First-principles data

bismuth telluride (Bi₂Te₃) (R3m, no. 160), holes in the valence band | r2SCAN+SOC (remark: The undoped crystal's own electrons and holes change the coefficient by 10 μV/K or more up to 10¹⁸ per cm³ at 300 K, up to 10²⁰ at 600 K and up to 10²⁰ at 900 K, and the second set's often at heavier doping and lower temperature too. Those values, of which some even have their sign reversed, hang on the gap, and on giving electrons and holes the same relaxation time. r2SCAN usually makes a gap too narrow. HSE06 gives these bands a gap of 0.25 eV) | highest power factor over relaxation time (with a coefficient of at least 100 microvolt per K, 300 K) 11 ×10¹⁰ W/(m K² s)
Hf2FeIr (Fm-3m), Mn substituting for Fe, 1 in 8 | DFT (PBEsol) | substitution energy 0.11 eV
InKP (C2/m, no. 12) | r2SCAN+rVV10 | energy above hull 0.0 meV/atom | cohesive energy 2.89 eV/atom | density 3.58 g/cm³
CrB-type YGe (Cmcm), Y 3d5/2 core level | HSE06 hybrid DFT | binding energy from the Fermi level 154.89 eV
GaIn₂Pd₄Y (R3̄m, no. 166) | r2SCAN meta-GGA | states at the Fermi level 0.41 per eV per atom
sulvanite Cu₃NbTe₄ (P4̄3m, no. 215), Nb-site vanadium, in the growth limit that most favours this defect | r2SCAN+rVV10 with HSE06 band edges | formation energy with Fermi level in mid gap 0.02 eV
Na₂O₈Si₃Zn (P2₁, no. 4) | r2SCAN meta-GGA | electron density of states mass 0.48 m_e | effective density of conduction states at 300 K 8.3e+18 per cm³ | distance to the next conduction band 2.04 eV | hole mass 4.9 m_e | hole density of states mass 9.1 m_e | effective density of valence states at 300 K 6.9e+20 per cm³
Ag₂AlSr (R3̄m, no. 166) | r2SCAN meta-GGA | density 5.556 g/cm³ | mean distance to the nearest neighbour 2.825 Å | lattice constant a 4.583 Å | lattice constant c 16.28 Å | mean distance from the Ag site to its 6 nearest neighbours 2.763 Å
BiNb₃O₉ (P2₁/m, no. 11) | r2SCAN shifted to the HSE06 gap | refractive index at 589 nm (along c) 2.44 | refractive index at 589 nm (along a) 2.55 | refractive index at 589 nm (along b) 2.59
AgCd3 (Pm-3m), (110) surface | r2SCAN meta-GGA | surface energy 0.59 J/m²
AlLaSi₂ (P3̄m1, no. 164) | r2SCAN meta-GGA | root mean square Fermi speed 0.65 ×10⁶ m/s | coupling weighted logarithmic mean phonon energy 22 meV | coupling weighted root mean square phonon energy 29 meV | lambda times mean square phonon energy 320 meV² | phonon energy below which half of lambda lies 24 meV | highest phonon energy 47 meV
WFe2Zn (Fm-3m) | r2SCAN meta-GGA | magnetic moment 0.00 μB per atom
potassium strontium carbonate fluoride (KSr(CO₃)F) (P6̄m2, no. 187) | r2SCAN meta-GGA | largest longitudinal e 0.48 C/m² | largest longitudinal d 9.6 pC/N | largest shear d 19.2 pC/N | size of hydrostatic d 0.0 pC/N | largest longitudinal g 75.6 mV m/N | largest clamped film e31f 0.69 C/m²
CsFI (I4/mmm, no. 139) | mBEEF (remark: doubtful: it includes the strain energy of another functional's geometry) | formation energy -2.03 eV per atom
ordered Sn₀.₁₂₅Si₀.₈₇₅ (P4̄m2, no. 115), -1.2% isotropic strain within the (001) plane | r2SCAN meta-GGA | lattice constant a 3.892 Å | lattice constant c 11.29 Å | density 3.061 g/cm³ | mean distance to the nearest neighbour 2.382 Å | shortest distance from Si to its first shell of neighbours 2.355 Å | longest distance from Si to its first shell of neighbours 2.534 Å
Br₈KTi₂ (P1̄, no. 2) | r2SCAN+U+rVV10 shifted to the HSE06 gap | computed onset above band gap 0.20 eV | onset of direct absorption at 10 per μm 3.87 eV | direct absorption at 589 nm 0.99 per μm | efficiency of an ideal solar cell 0.5 μm thick by direct absorption 11.3 %
Ta3GeC2 (P63/mmc) | r2SCAN meta-GGA | colour CIELAB (L*) 82 | colour CIELAB (a*) -1 | colour CIELAB (b*) 1 | colour CIELAB (C*) 1
MgCuAs (P4/nmm) | r2SCAN+SOC (remark: The undoped crystal's own electrons and holes change the coefficient by 10 μV/K or more up to 10¹⁹ per cm³ at 300 K, up to 10²⁰ at 600 K and up to 10²⁰ at 900 K, and the second set's often at heavier doping and lower temperature too. Those values hang on the gap, and on giving electrons and holes the same relaxation time. r2SCAN usually makes a gap too narrow. HSE06 gives these bands a gap of 0.16 eV) | undoped conductivity over relaxation time (a, 300 K) 0.54 ×10¹⁸ per Ω m s | undoped conductivity over relaxation time (a, 600 K) 3.6 ×10¹⁸ per Ω m s | undoped conductivity over relaxation time (a, 900 K) 8.7 ×10¹⁸ per Ω m s | undoped conductivity over relaxation time (c, 300 K) 0.37 ×10¹⁸ per Ω m s | undoped conductivity over relaxation time (c, 600 K) 2.4 ×10¹⁸ per Ω m s | undoped conductivity over relaxation time (c, 900 K) 5.7 ×10¹⁸ per Ω m s
Li₄Nb₃O₁₂Ta (R3, no. 146) | r2SCAN meta-GGA | gap slope with pressure 8.4 meV/GPa | computed gap slope with log volume -1.01 eV | hydrostatic bulk modulus 120 GPa
C₂MoV₂ (R3̄m, no. 166) | PET-OMAD-S (machine-learned potential) | lowest optical phonon at the zone centre (negative if imaginary) 156.4 cm⁻¹
chromium metaphosphate (CrP₃O₉) (C2/c, no. 15) | r2SCAN+U | formation energy -2.42 eV per atom
ordered CdTe₀.₅Se₀.₅ (I4̄2d, no. 122), (0 0 1)-oriented surface, a half layer of Cd termination above TeSe, from the bulk band edges | HSE06 hybrid DFT | surface ionization energy 5.68 eV
Bi₆HfO₁₆P₂ (C2, no. 5), holes in the valence band | r2SCAN+SOC | highest power factor over relaxation time (300 K) 11 ×10¹⁰ W/(m K² s) | highest power factor over relaxation time (600 K) 14 ×10¹⁰ W/(m K² s) | highest power factor over relaxation time (900 K) 16 ×10¹⁰ W/(m K² s)
Pt₂Te (P6₃/mmc, no. 194) | r2SCAN meta-GGA | rms displacement along one axis at 0 K (Pt) 0.031 Å | rms displacement along one axis at 0 K (Te) 0.035 Å
In2Ge2O7 (Fd-3m), O vacancy, site 48f at 0.42 0.12 0.12 | r2SCAN with HSE06 band edges (remark: further charges may be stable) | transition level above valence band (+2/+1) 3.06 eV | transition level below conduction band (+2/+1) 0.03 eV | transition level above valence band (+1/0) 3.08 eV | transition level below conduction band (+1/0) 0.01 eV
Ge₃O₈Sn (Immm, no. 71) | HSE06 hybrid DFT | electronic permittivity 3.92 | refractive index 1.98 | birefringence 0.090 | reflectance below the gap 0.108 | electronic polarisability 14.1 Å³ per formula unit
Al₄Ge₂LaNi (R3̄m, no. 166), (101̄0)-oriented surface, t_film = 3.6 Å | r2SCAN meta-GGA | mean distance to the nearest neighbour 2.461 Å | distance between the film's outermost nuclei 4.656 Å | shortest distance between two atoms 2.286 Å
defect chalcopyrite Al₂CdTe₄ (I4̄, no. 82) | r2SCAN meta-GGA | refractive indices for light polarised (across c) 2.681 | refractive indices for light polarised (along c) 2.671
Sc3Cu2Ga3 (Cmcm) | vdW-DF-cx | density of states within about 0.4 eV of the Fermi level 0.659 states/eV per atom
Tl2CaMnCl6 (R-3) | HSE06 hybrid DFT | sizes of the largest moments within atomic spheres (Mn) 4.49 μB
Cu5O4 (Cmmm) | r2SCAN+U | density 6.27 g/cm³ | energy above competing phases 56 meV/atom
Ca₂CuF₂O₁₀Te₄ (P1̄, no. 2) | r2SCAN meta-GGA | sizes of spin moments (with spin-orbit coupling, Cu) 0.66 μB